Calculated properties

Compound	Symmetry	Theory	Unit cell volume (12 atoms) [Å³]	Volume per atom [Å³]
WO2	Fm-3m	DFT-PBEsol	117.3	9.772